{"formula": "In3GaN4", "sg": "I-42m", "xc": "PET-MAD-S 1.6 (machine-learned potential)", "cell volume (16 atoms) [Å³]": 230.8}
{"formula": "CoAgNi5", "sg": "R3m", "xc": "DFT-PBEsol", "unit cell volume (hexagonal axes) [Å³]": 238.5, "number of formula units Z": 3}
{"formula": "Fe5MnSi2", "sg": "P-4m2", "xc": "AM05", "conventional cell volume [Å³]": 83.78, "number of formula units Z": 1}
{"formula": "TeO2", "sg": "C2", "xc": "DFT-r2SCAN", "remark": "doubtful: it relaxed to a cell whose proportions differ from the given one's by over 8%", "cell volume [Å³]": 191.0, "number of formula units Z": 4}
{"formula": "Cs5InTe4", "sg": "P-42m", "xc": "r2SCAN+rVV10", "cell volume V (10 atoms) [Å³]": 538.1}
{"formula": "TiTa4", "sg": "R-3m", "xc": "DFT-PBEsol", "unit cell volume (hexagonal axes) [Å³]": 260.9, "number of atoms in the cell": 15, "volume per atom [Å³]": 17.40}
{"formula": "Ba3MnO4", "sg": "P-1", "xc": "r2SCAN+U", "cell volume V [Å³]": 302.1, "number of formula units Z": 2}
{"formula": "NaCu3O2", "sg": "P2", "xc": "DFT-HSE06", "volume of the unit cell [Å³]": 175.6, "number of formula units Z": 2, "volume per atom [Å³]": 14.63}
{"formula": "Co3Cu", "sg": "Pmmm", "xc": "EAM (force field)", "unit-cell volume (4 atoms) [Å³]": 45.21}
{"formula": "MoRe", "sg": "R-3m", "xc": "SevenNet-l3i5 (machine-learned potential)", "unit cell volume (hexagonal axes, Z = 3) [Å³]": 93.46}
{"formula": "MoCoRh5Pb", "sg": "Pmmm", "xc": "PET-OMat-S (machine-learned potential)", "cell volume (Z = 1) [Å³]": 118.9}
{"formula": "La2Co15Cu2", "sg": "R-3m", "xc": "DFT-r2SCAN", "unit cell volume (hexagonal axes, 57 atoms) [Å³]": 763.2}
{"formula": "MgHg2Se3", "sg": "Cc", "xc": "B3LYP", "unit cell volume [Å³]": 716.3, "number of formula units Z": 4, "volume per atom [Å³]": 29.84}
{"formula": "RbTlSe", "sg": "C2/m", "xc": "r2SCAN+rVV10", "cell volume (12 atoms) [Å³]": 411.8}
{"formula": "AlLaAg2", "sg": "R-3m", "xc": "SCAN+rVV10", "unit-cell volume (hexagonal axes, Z = 3) [Å³]": 269.5}
{"formula": "KNbMo2Si6N12", "sg": "P-62m", "xc": "DFT-r2SCAN", "volume of the unit cell (22 atoms) [Å³]": 264.7}
{"formula": "HfIrGa", "sg": "F-43m", "xc": "vdW-DF2", "conventional cell volume (12 atoms) [Å³]": 253.5}
{"formula": "CdZnSeTe", "sg": "R3m", "xc": "PET-OMat-S (machine-learned potential)", "unit cell volume (hexagonal axes) [Å³]": 287.9, "number of formula units Z": 3}
{"formula": "Li5SbO5", "sg": "C2/m", "xc": "DFT-r2SCAN", "unit cell volume (Z = 2) [Å³]": 212.5, "volume per atom [Å³]": 9.660}
{"formula": "BaCuSb", "sg": "P63/mmc", "xc": "DFT-PBE", "unit cell volume [Å³]": 177.5, "number of atoms in the cell": 6}
{"formula": "Sr2Pd2Ag", "sg": "C2/c", "xc": "DFT-r2SCAN", "conventional cell volume (20 atoms) [Å³]": 487.8}
{"formula": "CsK5P2", "sg": "P3m1", "xc": "DFT (LDA)", "unit-cell volume [Å³]": 264.1, "number of formula units Z": 1}
{"formula": "SnPbSeTe", "sg": "Pmm2", "xc": "DFT-r2SCAN", "unit-cell volume (Z = 1) [Å³]": 129.8}
{"formula": "MgPb2S2Se", "sg": "P-3m1", "xc": "DFT-r2SCAN", "volume of the unit cell (6 atoms) [Å³]": 146.9}